Computed values

DFT-r2SCAN gives CuGa5O8 in F-43m, No. 216 a S_vib(50 K) of 17 J/(mol K), a S_vib(100 K) of 62 J/(mol K), a S_vib(200 K) of 165 J/(mol K), a S_vib(298 K) of 260 J/(mol K), a S_vib(600 K) of 470 J/(mol K) and a S_vib(1000 K) of 641 J/(mol K).